First-principles data

formula  symmetry  case  theory  remark  result
SnGe3C2  P3m1  pressure: 2.5 GPa  HSE06  without LO-TO splitting  highest optical phonon frequency at Γ 693 cm-1
KNaZnCdSbAs  P3m1  -  PET-OMAD-S (machine-learned potential)  -  isotropic shear modulus μ (Hill approximation) 20.46 GPa; isotropic Young's modulus in the Voigt–Reuss–Hill (VRH) scheme 49.76 GPa; stiffness matrix element C11 92.12 GPa; stiffness matrix element C12 31.29 GPa; stiffness matrix element C13 8.55 GPa; stiffness matrix element C33 30.08 GPa